First-principles data

Q: What does HSE06 hybrid DFT give for Cr2GaC MAX phase in P6_3/mmc, #194?
A: The volume of the unit cell is 85.33 Å³, the number of formula units Z is 2 and the volume per atom is 10.67 Å³.

Task: estimate the r²SCAN+D3(BJ) result for V2ZrS5Te in P3m1.
Answer: volume of the unit cell 183.7 Å³ and number of formula units Z 1

Task: estimate the PET-OMat-S (machine-learned potential) result for 2H-BaCoO3.
Answer: volume of the unit cell 136.2 Å³ and number of formula units Z 2

Q: What does r²SCAN+rVV10 give for orthorhombic AuSbO in Pcca, #54?
A: The volume of the unit cell (12 atoms) is 261.1 Å³.

Q: What does r²SCAN+rVV10 give for monoclinic Sc2BrCl2 in C2/m, #12?
A: The volume of the unit cell is 466.6 Å³, the number of formula units Z is 4 and the volume per atom is 23.33 Å³.

Task: estimate the DFT (PBEsol) result for cubic NbRh2Zn in Fm-3m, #225.
Answer: volume of the unit cell (16 atoms) 230.5 Å³

Q: What does r2SCAN meta-GGA give for tetragonal ScMnCoGe2 in I-4m2, #119?
A: The volume of the unit cell (10 atoms) is 154.5 Å³.

Task: estimate the DFT (PBE) result for ZrNiAl-type YPdAl.
Answer: volume of the unit cell (9 atoms) 181.2 Å³

Task: estimate the PET-MAD-S 1.6 (machine-learned potential) result for tetragonal In3PAs2 in I-4m2, #119.
Answer: volume of the unit cell (Z = 2) 329.9 Å³

Q: What does rigid-ion Morse (force field) give for θ-Al2O3 in C2/m, #12?
A: The volume of the unit cell is 178.7 Å³ and the number of formula units Z is 4.

Q: What does TM give for B2 PdAl in Pm-3m?
A: The volume of the unit cell is 28.21 Å³ and the number of atoms in the cell is 2.

Task: estimate the r²SCAN+U result for Na4Co5O9 in C2/m.
Answer: volume of the unit cell 345.6 Å³, number of atoms in the cell 36 and volume per atom 9.600 Å³

Q: What does DFT (PBEsol) give for tetragonal PbSn4Se5 in I4/mmm, #139?
A: The volume of the unit cell is 534.1 Å³, the number of atoms in the cell is 20 and the volume per atom is 26.70 Å³.

Task: estimate the HSE06+D3 result for hexagonal HgWSe2 in P-6m2, #187.
Answer: volume of the unit cell (4 atoms) 84.48 Å³

Q: What does MACE-MPA-0+D3(BJ) (machine-learned potential) give for TiSiO4 in I41md?
A: The volume of the unit cell is 219.6 Å³ and the number of atoms in the cell is 24.

Q: What does r2SCAN meta-GGA give for tetragonal Pd4S in P-42_1c, #114?
A: The volume of the unit cell is 149.0 Å³ and the number of formula units Z is 2.

Q: What does optB88-vdW give for rhombohedral Pt3TeS4Se in R3, #146?
A: The volume of the unit cell (hexagonal axes, Z = 3) is 563.1 Å³.

Task: estimate the r2SCAN meta-GGA result for tetragonal Mg3CrN4 in I-42m, #121.
Answer: volume of the unit cell 191.8 Å³ and number of atoms in the cell 16

Task: estimate the DFT (PBEsol) result for tetragonal CoPdSi4 in P4/mmm, #123.
Answer: volume of the unit cell (Z = 1) 84.37 Å³ and volume per atom 14.06 Å³

Task: estimate the r²SCAN+D3(BJ) result for tetragonal MgAu2F12 in P-4m2, #115.
Answer: volume of the unit cell (Z = 1) 225.3 Å³

Task: estimate the r2SCAN meta-GGA result for CsRbIrCl4Br2 in I-4m2.
Answer: volume of the unit cell 543.7 Å³ and number of atoms in the cell 18

Q: What does DFT (PBEsol) give for tetragonal HfOSe in P4/nmm, #129?
A: The volume of the unit cell (Z = 2) is 85.82 Å³.

Task: estimate the r2SCAN meta-GGA result for tetragonal Ge in P4_32_12, #96.
Answer: volume of the unit cell (12 atoms) 251.2 Å³

Q: What does r2SCAN meta-GGA give for tetragonal Ti4MoRh3 in P4/mmm, #123?
A: The volume of the unit cell is 120.1 Å³ and the number of atoms in the cell is 8.

Q: What does PET-OMat-S (machine-learned potential) give for tetragonal MnGaGe in P4/nmm, #129?
A: The volume of the unit cell (6 atoms) is 90.91 Å³.

Q: What does LAK give for tetragonal Ba2AgSbO6 in I4/m, #87?
A: The volume of the unit cell (20 atoms) is 301.3 Å³.

Q: What does MACE-MPA-0 (machine-learned potential) give for cubic NiAs2 in Fm-3m, #225?
A: The volume of the unit cell is 205.5 Å³, the number of atoms in the cell is 12 and the volume per atom is 17.12 Å³.

Q: What does r²SCAN+rVV10 give for monoclinic GeBrCl2 in C2/c, #15?
A: The volume of the unit cell is 399.0 Å³, the number of atoms in the cell is 16 and the volume per atom is 24.94 Å³.

Task: estimate the r²SCAN0 result for trigonal CdGeTeO6 in P312, #149.
Answer: volume of the unit cell 105.6 Å³ and number of atoms in the cell 9

Task: estimate the rev-vdW-DF2 result for ZnN3 in P21/c.
Answer: volume of the unit cell 228.0 Å³, number of atoms in the cell 16 and volume per atom 14.25 Å³

Task: estimate the SevenNet-0 (machine-learned potential) result for Ca2SiTe4 in I-42m.
Answer: volume of the unit cell 583.6 Å³ and number of atoms in the cell 14

Q: What does r2SCAN meta-GGA give for monoclinic FePt5 in C2/m, #12?
A: The volume of the unit cell is 179.3 Å³ and the number of atoms in the cell is 12.